Ti4Cd (Fmmm) / r²SCAN / volume of the conventional unit cell: 356.5 Å³ / number of atoms in the cell: 20
platinum monosilicide (#12) / LDA / volume of the conventional unit cell (8 atoms): 126.4 Å³ / volume per atom: 15.80 Å³
RuGdSi (#129) / PBEsol / volume of the conventional unit cell (Z = 2): 114.2 Å³
hafnium diphosphide (#191) / r²SCAN+SOC / volume of the conventional unit cell (3 atoms): 48.05 Å³
Heusler AlZrNi2 / PBEsol / volume of the conventional unit cell: 222.1 Å³ / number of formula units Z: 4 / volume per atom: 13.88 Å³
rock-salt ZrN (Fm-3m) / r²SCAN / volume of the conventional unit cell: 96.45 Å³ / number of atoms in the cell: 8
Al3InAs2P2 (#25) / PBEsol / volume of the conventional unit cell: 182.3 Å³ / number of formula units Z: 1
Hf3S5Se (#8) / r²SCAN+D3(BJ) / volume of the conventional unit cell: 412.0 Å³ / number of atoms in the cell: 18 / volume per atom: 22.89 Å³
Eu3In2P4 (Pnnm) / r²SCANh / volume of the conventional unit cell: 462.8 Å³ / number of formula units Z: 2
triiron boride (#182) / r²SCAN / volume of the conventional unit cell: 86.96 Å³ / number of formula units Z: 2
In2Ga2AlAs3P2 (Cm) / PBE+D3 / volume of the conventional unit cell: 484.0 Å³ / number of atoms in the cell: 20 / volume per atom: 24.20 Å³
Al4CuPt (#166) / PBEsol / volume of the conventional unit cell (hexagonal axes, 18 atoms): 295.4 Å³
CdAgCsTe2 (#62) / HSE06+D3 / volume of the conventional unit cell: 627.0 Å³ / number of atoms in the cell: 20
NiCuScY (#216) / r²SCAN / volume of the conventional unit cell: 289.7 Å³ / number of formula units Z: 4
Co3TaSi5 (#119) / r²SCAN+rVV10 / volume of the conventional unit cell: 239.5 Å³ / number of formula units Z: 2
CsCl-type potassium bromide / PBE / volume of the conventional unit cell (2 atoms): 65.17 Å³
nickel digermanide (#12) / PET-OMat-S (machine-learned potential) / volume of the conventional unit cell: 186.2 Å³ / number of atoms in the cell: 12
dicalcium stannate (#55) / r²SCAN+rVV10 / volume of the conventional unit cell: 180.5 Å³ / number of atoms in the cell: 14
SrBaNBr (#10) / PET-OMAD-S (machine-learned potential) / volume of the conventional unit cell (Z = 2): 211.0 Å³
Ba4As2HBr (#166) / r²SCAN / volume of the conventional unit cell (hexagonal axes): 852.4 Å³ / number of atoms in the cell: 24 / volume per atom: 35.52 Å³
AgPdGaF6 (P42nm) / r²SCAN / volume of the conventional unit cell (18 atoms): 247.5 Å³
Fe2CoPd (P4/mmm) / PBE / volume of the conventional unit cell (4 atoms): 50.90 Å³
Mg4AsSe2Cl (I4/mmm) / PBE0 / volume of the conventional unit cell (Z = 2): 330.7 Å³
PbNiK2O4 (#10) / HSE06 / volume of the conventional unit cell (Z = 1): 111.7 Å³
TcBa2Se4 (#139) / PET-OMAD-S (machine-learned potential) / volume of the conventional unit cell (Z = 2): 380.0 Å³
Cd4AsSe2I (#5) / r²SCAN / volume of the conventional unit cell (16 atoms): 498.8 Å³
Al2PN (P-4m2) / PBEsol / volume of the conventional unit cell (4 atoms): 59.79 Å³ / volume per atom: 14.95 Å³
caesium auride (#198) / r²SCAN / volume of the conventional unit cell (Z = 4): 326.6 Å³ / volume per atom: 40.83 Å³
Ru4GeSi3 (#146) / LDA / volume of the conventional unit cell (hexagonal axes): 311.8 Å³ / number of formula units Z: 3
AlPdMg2 (#194) / EAM (force field) / volume of the conventional unit cell (8 atoms): 160.5 Å³
In3Al2P3Sb2 (Imm2) / r²SCAN / volume of the conventional unit cell: 538.4 Å³ / number of formula units Z: 2 / volume per atom: 26.92 Å³
C14H10CoN8O2 (#12) / r²SCAN+rVV10 / volume of the conventional unit cell (70 atoms): 773.5 Å³